DFT results

We ran r2SCAN meta-GGA on VPd<sub>8</sub> (I4/mmm) and found that its total magnetic moment per atom is 0.00 Bohr magnetons per atom.